Computed values

Compound & Space group & Case & expt. & Method & Electronic specific heat coefficient [mJ/(mol K²)] \\
\hline
La3FeSb & No. 99 & - & - & PBEsol+DMFT & 11.325 \\
RuIr2Ge & No. 225 & - & - & PBEsol+DMFT & 33.080 \\
Zr3VIn2C2 & No. 156 & - & - & PBEsol+DMFT & 9.280 \\
ZrTiPt2Si2 & No. 26 & - & - & PBEsol+DMFT & 1.896 \\
NbSe2 & No. 166 & - & NbSe2 (P63/mmc): Sommerfeld coefficient 20.49 mJ/(mol K²) & PBEsol+DMFT & 5.154 \\
Ni3Ag & No. 221 & on the lattice of Ni3In & - & PBEsol+DMFT & 79.52 \\
CsCl-type ScRu & - & - & - & PBEsol+DMFT & 4.208 \\
CsCl-type ScCo & - & - & Sommerfeld coefficient 2.96 mJ/(mol K²) (CsCl type) & PBEsol+DMFT & 3.598 \\
GdNiO3 & Pnma & - & - & PBEsol+DMFT & 12.805 \\
Mo3Se4 & R-3 & - & Sommerfeld coefficient 44 mJ/(mol K²) for Mo6Se8 (Chevrel, heat capacity) & PBEsol+DMFT & 9.408 \\
RuPtO4 & No. 14 & - & - & PBEsol+DMFT & 21.126 \\
Fe2S3N & Cc & - & - & PBEsol+DMFT & 16.740 \\
Sr2Ru & No. 225 & - & - & PBEsol+DMFT & 6.492 \\
V3Se2 & I4/mmm & on the lattice of V3Te2 & - & PBEsol+DMFT & 10.990 \\
Rh4Co(001) slab & No. 12 & 16.8 Å film & - & PBEsol+DMFT & 37.395 \\
Sc3Ru2Al & P4/mmm & - & - & PBEsol+DMFT & 7.944 \\
Pd2AgCu2In & No. 187 & on the lattice of Ni2AgCu2In & - & PBEsol+DMFT & 4.230 \\
V5Ge3 & No. 193 & -1% uniaxial strain along [1-100] & - & PBEsol+DMFT & 29.224 \\
C54 TiGe2 & Fddd & +0.5% biaxial strain in the (001) plane & - & PBEsol+DMFT & 2.817 \\
CoNiInSb(100) slab & No. 4 & 9.7 Å film & - & PBEsol+DMFT & 15.476 \\
BaRu2O6 & No. 162 & - & - & PBEsol+DMFT & 10.728 \\
MgTi2O4 & Fd-3m & - & - & PBEsol+DMFT & 23.597 \\
Zr2Mn2GaGeC2 & No. 156 & 2 + 2 superlattice & - & PBEsol+DMFT & 45.392 \\
Pt2PdTe6 & No. 162 & - & - & PBEsol+DMFT & 7.965 \\
Ta12Os3Ru & No. 139 & - & - & PBEsol+DMFT & 15.31 \\
Co4Ni & No. 87 & - & - & PBEsol+DMFT & 77.70 \\
CoAl6Ge2 & No. 189 & - & - & PBEsol+DMFT & 4.374 \\
LiIrNiGa & No. 216 & on the lattice of MgIrNiGa & - & PBEsol+DMFT & 5.272 \\
KRuS3 & R-3m & - & - & PBEsol+DMFT & 4.825 \\
CoNi2Cu4 & No. 71 & - & - & PBEsol+DMFT & 71.47 \\
V2MoTiN4 & No. 187 & on the lattice of V2MoCrN4 & - & PBEsol+DMFT & 14.824 \\
CoFe & No. 12 & - & - & PBEsol+DMFT & 15.562 \\